Calculated properties

TiCu2Ir (No. 25) was studied in MACE-MPA-0 (machine-learned potential), where its volume of the unit cell (Z = 1) equals 54.75 Å³.

HfZr4C5 (I4/m) was studied in DFT (r2SCAN), where its unit-cell volume (20 atoms) equals 259.2 Å³.

Within DFT (r2SCAN), Fe3Co2B2 (No. 65) is found to have a volume of the unit cell (Z = 2) of 134.1 Å³.

Zr2Pt3Al (No. 166) was studied in hybrid DFT (HSE06), where its unit cell volume (hexagonal axes, 18 atoms) equals 305.0 Å³.

Within DFT (r2SCAN), AgAlSi3O8 (No. 2) is found to have a volume of the conventional unit cell (Z = 2) of 339.3 Å³.

Ga3Al3Sb2PAs3 (No. 8) was studied in DFT-LDA, where its cell volume V equals 574.4 Å³ and its number of formula units Z equals 2.

Within DFT (r2SCAN), Ba3ZnO4 (No. 26) is found to have a conventional cell volume of 304.2 Å³ and a number of formula units Z of 2.

Within DFT (PBE), Rb2PdC2 (No. 164) is found to have a unit cell volume of 136.5 Å³ and a number of atoms in the cell of 5.

InGa2Sb3 (No. 186) was studied in r2SCAN+SOC, where its conventional cell volume equals 371.7 Å³ and its number of atoms in the cell equals 12.

Within DFT (r2SCAN), Rb2LiMoCl6 (R3) is found to have a unit cell volume (hexagonal axes, Z = 9) of 2362 Å³ and a volume per atom of 26.25 Å³.

Within DFT (r2SCAN), NbTcP2 (No. 187) is found to have a cell volume of 59.32 Å³, a number of formula units Z of 1 and a volume per atom of 14.83 Å³.

Within DFT (PBEsol), BeCdSeTe (No. 9) is found to have a cell volume of 389.9 Å³ and a number of formula units Z of 4.

Within DFT (r2SCAN), Mg2HfO4 (No. 74) is found to have a cell volume of 327.6 Å³, a number of formula units Z of 4 and a volume per atom of 11.70 Å³.

Within r2SCAN+rVV10, LaY2Te4 (Cmcm) is found to have a conventional cell volume (28 atoms) of 928.8 Å³.

Cs2Hg3I8 (No. 8) was studied in optB86b-vdW, where its unit-cell volume (26 atoms) equals 1155 Å³ and its volume per atom equals 44.42 Å³.

Within DFT (r2SCAN), LiPbAlF6 (No. 182) is found to have a unit cell volume of 233.5 Å³, a number of formula units Z of 2 and a volume per atom of 12.97 Å³.

Within DFT (PBE), Au2AgSb (No. 187) is found to have a volume of the conventional unit cell (4 atoms) of 81.15 Å³ and a volume per atom of 20.29 Å³.

ThCr2Si2-type BaNi2As2 was studied in DFT (PBEsol), where its unit cell volume equals 192.7 Å³, its number of formula units Z equals 2 and its volume per atom equals 19.27 Å³.

Within vdW-DF-cx, PbSi4Te4Se (R3m) is found to have a volume of the conventional unit cell (hexagonal axes) of 760.5 Å³ and a number of atoms in the cell of 30.

HfFe2Si2 (No. 57) was studied in DFT (PBE), where its unit cell volume equals 263.0 Å³, its number of atoms in the cell equals 20 and its volume per atom equals 13.15 Å³.

Ag2CuAl4 (No. 160) was studied in DFT-LDA, where its cell volume V (hexagonal axes) equals 315.8 Å³ and its number of formula units Z equals 3.

Within LAK, caesium bismuthide (Cs3Bi) (No. 225) is found to have a volume of the unit cell of 860.4 Å³, a number of formula units Z of 4 and a volume per atom of 53.77 Å³.

Sn7S2Se5 (No. 166) was studied in DFT (PBEsol), where its cell volume (hexagonal axes, Z = 3) equals 1103 Å³.

Within DFT (PBE), AgAuF9 (No. 1) is found to have a unit cell volume of 188.2 Å³ and a number of atoms in the cell of 11.

SrLu2S4 (No. 227) was studied in DFT (r2SCAN), where its unit-cell volume equals 1521 Å³, its number of formula units Z equals 8 and its volume per atom equals 27.17 Å³.

Within DFT (PBEsol), Ni8AgIn3 (No. 187) is found to have a conventional cell volume of 158.9 Å³ and a number of atoms in the cell of 12.

Ge6SSe2Te3 (No. 12) was studied in PET-OMat-S (machine-learned potential), where its unit-cell volume (24 atoms) equals 587.2 Å³ and its volume per atom equals 24.47 Å³.

TiSnTe4 (No. 36) was studied in HSE06+D3, where its unit cell volume (Z = 4) equals 657.1 Å³.

Within rVV10, AsFCl2 (Cm) is found to have a unit cell volume of 198.4 Å³ and a number of formula units Z of 2.

Sc3Cu2Cd (P4/mmm) was studied in r2SCAN+SOC, where its volume of the conventional unit cell (Z = 1) equals 111.3 Å³.

Within hybrid DFT (HSE06), Ca2MgSe3 (No. 71) is found to have a unit cell volume of 291.5 Å³ and a number of atoms in the cell of 12.

Within DFT (r2SCAN), Ba2In2Sn2As (C2/m) is found to have a unit cell volume of 461.4 Å³, a number of formula units Z of 2 and a volume per atom of 32.96 Å³.